DFT results

With DFT-LDA, we obtain for GeSb2S4 (space group I-4m2) a unit cell volume of 309.2 Å³ and a number of atoms in the cell of 14.